First-principles data

| Crystal | Space group | System | Method | Result |
|---|---|---|---|---|
| tetragonal KYCu2O4 (potassium yttrium copper oxide) | P4/mmm | at T = 600 K | DFT-r2SCAN | phonon thermal conductivity along the a axis 6.0 W/mK; κL along b 6.0 W/mK; lattice thermal conductivity along the c axis 1.2 W/mK |
| chalcopyrite SnMgAs2 | I-42d | at T = 600 K | r²SCAN+rVV10 | phonon thermal conductivity along the a axis 5.7 W/mK; κL along b 5.7 W/mK; lattice thermal conductivity along the c axis 6.0 W/mK |
| monoclinic perovskite MnBiO3 | C2/c | at T = 300 K | r²SCAN+U | lattice thermal conductivity 2.6 W/mK; phonon thermal conductivity of the isotopically pure crystal 2.6 W/mK; polycrystalline lattice thermal conductivity (100 nm grain size) 2.0 W/mK; phonon thermal diffusivity Dph 0.94 mm²/s; isochoric heat capacity Cv 2.73 MJ/(m³ K); heat-capacity-weighted mean anharmonic linewidth relative to frequency (%) 3.5 |
| monoclinic SnHgCu2Te3Se | Cm | at T = 300 K | r²SCAN+rVV10 | lattice thermal conductivity 2.0 W/mK; phonon thermal conductivity of the isotopically pure crystal 2.0 W/mK; polycrystalline lattice thermal conductivity (100 nm grain size) 1.2 W/mK; phonon thermal diffusivity Dph 1.4 mm²/s; isochoric heat capacity Cv 1.42 MJ/(m³ K); heat-capacity-weighted mean anharmonic linewidth relative to frequency (%) 3.1 |
| rhombohedral GaCr3TiSe8 (gallium chromium titanium selenide) | R3m | at T = 600 K | DFT-r2SCAN | phonon thermal conductivity along the a axis 4.1 W/mK; κL along b 4.1 W/mK; lattice thermal conductivity along the c axis 3.7 W/mK |
| LiNbO3-type TiZnO3 | - | at T = 600 K | DFT-r2SCAN | phonon thermal conductivity along the a axis 2.9 W/mK; κL along b 2.9 W/mK; lattice thermal conductivity along the c axis 3.1 W/mK |
| In3AlSb4 | I-42m | at 600 K | r²SCAN+rVV10 | phonon thermal conductivity along the a axis 5.0 W/mK; κL along b 5.0 W/mK; lattice thermal conductivity along the c axis 4.3 W/mK |
| InSe | C2/m | at 600 K | r²SCAN+rVV10 | lattice thermal conductivity 1.6 W/mK; phonon thermal conductivity of the isotopically pure crystal 1.6 W/mK; polycrystalline lattice thermal conductivity (100 nm grain size) 1.3 W/mK; phonon thermal diffusivity Dph 1.2 mm²/s; isochoric heat capacity Cv 1.38 MJ/(m³ K); heat-capacity-weighted mean anharmonic linewidth relative to frequency (%) 5.7 |
| rhombohedral CaBiB2O6 | R-3 | at T = 600 K | DFT-r2SCAN | phonon thermal conductivity along the a axis 2.2 W/mK; κL along b 2.2 W/mK; lattice thermal conductivity along the c axis 1.5 W/mK |
| trigonal BaPtV2O8 (barium platinum vanadium oxide) | P-3 | at T = 600 K | DFT-r2SCAN | phonon thermal conductivity along the a axis 1.5 W/mK; κL along b 1.5 W/mK; lattice thermal conductivity along the c axis 1.2 W/mK |
| Ta2Sb2S7 | Imm2 | at 300 K | r²SCAN+rVV10 | phonon thermal conductivity along the a axis 6.7 W/mK; κL along b 1.9 W/mK; lattice thermal conductivity along the c axis 0.91 W/mK |
| trigonal Ba3TiSn2O9 (barium titanium tin oxide) | P-3m1 | at T = 300 K | DFT-r2SCAN | lattice thermal conductivity 6.8 W/mK; phonon thermal conductivity of the isotopically pure crystal 6.8 W/mK; polycrystalline lattice thermal conductivity (100 nm grain size) 4.4 W/mK; phonon thermal diffusivity Dph 2.7 mm²/s; isochoric heat capacity Cv 2.50 MJ/(m³ K); heat-capacity-weighted mean anharmonic linewidth relative to frequency (%) 2.3 |